Cs₂Np₂O₇ (Pbam, no. 55); r²SCAN+U; formation energy relative to the convex hull 6 meV per atom; crystallographic density Dx 6.66 g/cm3
BiGaO₃ (Cm, no. 8); r²SCAN; formation energy relative to the convex hull 28 meV per atom; energy of cohesion 4.40 eV/atom; crystallographic density Dx 8.33 g/cm3; heat of formation with spin-orbit effects included -1.579 eV/atom
LaCm₃(PO₄)₄ (Cm, no. 8); r²SCAN; formation energy relative to the convex hull 20 meV per atom; energy of cohesion 6.27 eV/atom; crystallographic density Dx 6.63 g/cm3; net magnetisation 7 μB per formula unit; heat of formation with spin-orbit effects included -3.160 eV/atom
Rb₂LiCmCl₆ (Fm3̄m, no. 225); r²SCAN+rVV10; formation energy relative to the convex hull 33 meV per atom; energy of cohesion 3.94 eV/atom; crystallographic density Dx 3.80 g/cm3; net magnetisation 7 μB per formula unit; heat of formation with spin-orbit effects included -2.405 eV/atom
RbReF₈ (P4/nmm, no. 129); r²SCAN; formation energy relative to the convex hull 0.0 meV per atom; energy of cohesion 4.01 eV/atom; crystallographic density Dx 4.95 g/cm3; heat of formation with spin-orbit effects included -2.473 eV/atom
Li5Ba2As3 (Cmc21); r²SCAN; formation energy relative to the convex hull 62 meV per atom; energy of cohesion 3.04 eV/atom; crystallographic density Dx 3.73 g/cm3
LaTeCl (P4/nmm, no. 129); r²SCAN+rVV10; formation energy relative to the convex hull 0.0 meV per atom; energy of cohesion 5.05 eV/atom; crystallographic density Dx 5.89 g/cm3; heat of formation with spin-orbit effects included -2.360 eV/atom
LiVO₂F₂ (P2₁/c, no. 14); r²SCAN; formation energy relative to the convex hull 12 meV per atom; energy of cohesion 5.12 eV/atom; crystallographic density Dx 3.43 g/cm3
cubic BaSnO₃; r²SCAN; formation energy relative to the convex hull 0.0 meV per atom; energy of cohesion 5.23 eV/atom; crystallographic density Dx 7.16 g/cm3; heat of formation with spin-orbit effects included -2.458 eV/atom [experiment: density 7.24 g/cm³ (cubic, 298 K)]
Na3PaPu3Se8 (R-3m); r²SCAN+rVV10; formation energy relative to the convex hull 18 meV per atom; energy of cohesion 4.59 eV/atom; crystallographic density Dx 6.57 g/cm3; heat of formation with spin-orbit effects included -1.712 eV/atom
K₃PbRh₃O₈ (R3̄m, no. 166); r²SCAN; formation energy relative to the convex hull 34 meV per atom; energy of cohesion 4.20 eV/atom; crystallographic density Dx 6.04 g/cm3; heat of formation with spin-orbit effects included -1.228 eV/atom
C9H14N2O2 (P21); r²SCAN+rVV10; formation energy relative to the convex hull 121 meV per atom; energy of cohesion 4.62 eV/atom; crystallographic density Dx 1.39 g/cm3
Ag₂HgSnBr₆ (R3, no. 146); r²SCAN+rVV10; formation energy relative to the convex hull 46 meV per atom; energy of cohesion 2.49 eV/atom; crystallographic density Dx 5.81 g/cm3; heat of formation with spin-orbit effects included -0.536 eV/atom
NpCl₄F (I4/m, no. 87); r²SCAN+rVV10; formation energy relative to the convex hull 45 meV per atom; energy of cohesion 4.04 eV/atom; crystallographic density Dx 4.07 g/cm3; heat of formation with spin-orbit effects included -2.216 eV/atom
UO₂At (Cmcm, no. 63); r²SCAN+rVV10; formation energy relative to the convex hull 55 meV per atom; crystallographic density Dx 8.42 g/cm3; heat of formation with spin-orbit effects included -2.743 eV/atom
Rb3Tl3GeO8 (R-3m); r²SCAN; formation energy relative to the convex hull 76 meV per atom; energy of cohesion 3.58 eV/atom; crystallographic density Dx 7.08 g/cm3; heat of formation with spin-orbit effects included -1.225 eV/atom
Tl₂NpTe₃ (C2/m, no. 12); r²SCAN+rVV10; formation energy relative to the convex hull 38 meV per atom; energy of cohesion 3.60 eV/atom; crystallographic density Dx 8.02 g/cm3; heat of formation with spin-orbit effects included -0.696 eV/atom
Cs₂KVBr₆ (Fm3̄m, no. 225); r²SCAN+U+rVV10; formation energy relative to the convex hull 20 meV per atom; crystallographic density Dx 3.96 g/cm3
LaAlGe2O7 (P21/c); r²SCAN; formation energy relative to the convex hull 2 meV per atom; energy of cohesion 5.86 eV/atom; crystallographic density Dx 5.12 g/cm3
C₂₂H₂₆CdN₄O₆ (C2, no. 5); r²SCAN+rVV10; formation energy relative to the convex hull 134 meV per atom; energy of cohesion 4.85 eV/atom; crystallographic density Dx 1.72 g/cm3
NH₄ScAs₂O₇ (P2₁/c, no. 14); r²SCAN; formation energy relative to the convex hull 20 meV per atom; energy of cohesion 4.45 eV/atom; crystallographic density Dx 3.03 g/cm3
Ca₂ZnN₂ (C2/m, no. 12); r²SCAN; formation energy relative to the convex hull 100 meV per atom; energy of cohesion 3.81 eV/atom; crystallographic density Dx 3.53 g/cm3
RbAgPuBr₆ (P3̄1c, no. 163); r²SCAN+rVV10; formation energy relative to the convex hull 40 meV per atom; energy of cohesion 3.26 eV/atom; crystallographic density Dx 4.58 g/cm3; heat of formation with spin-orbit effects included -1.423 eV/atom
C₁₆H₁₆BrF₃O₂ (P2₁, no. 4); r²SCAN+rVV10; formation energy relative to the convex hull 193 meV per atom; energy of cohesion 4.83 eV/atom; crystallographic density Dx 1.75 g/cm3
C12H17N3O2S (P-1); r²SCAN+rVV10; formation energy relative to the convex hull 190 meV per atom; energy of cohesion 4.61 eV/atom; crystallographic density Dx 1.40 g/cm3
O′3-type Na₃Co₂SbO₆; r²SCAN+U; formation energy relative to the convex hull 0.0 meV per atom; crystallographic density Dx 5.05 g/cm3; heat of formation with spin-orbit effects included -1.727 eV/atom
anatase-type TaON; r²SCAN; formation energy relative to the convex hull 74 meV per atom; energy of cohesion 7.30 eV/atom; crystallographic density Dx 8.93 g/cm3; heat of formation with spin-orbit effects included -2.100 eV/atom
C18H14Cl2CoN2 (P2/c); r²SCAN+rVV10; formation energy relative to the convex hull 187 meV per atom; energy of cohesion 5.19 eV/atom; crystallographic density Dx 1.71 g/cm3
Sr4BiI5 (C2/m); r²SCAN+rVV10; formation energy relative to the convex hull 7 meV per atom; energy of cohesion 3.52 eV/atom; crystallographic density Dx 4.51 g/cm3; heat of formation with spin-orbit effects included -1.743 eV/atom
Au₂B₂SeS₃ (C2, no. 5); r²SCAN; formation energy relative to the convex hull 252 meV per atom; energy of cohesion 3.92 eV/atom; crystallographic density Dx 7.33 g/cm3; heat of formation with spin-orbit effects included -0.084 eV/atom
Ti₃Pd₄As₄ (I4̄2m, no. 121); r²SCAN; formation energy relative to the convex hull 80 meV per atom; energy of cohesion 4.48 eV/atom; crystallographic density Dx 7.09 g/cm3
AgTe₂Cl (P2₁/c, no. 14); r²SCAN+rVV10; formation energy relative to the convex hull 0.0 meV per atom; energy of cohesion 2.71 eV/atom; crystallographic density Dx 5.66 g/cm3; heat of formation with spin-orbit effects included -0.340 eV/atom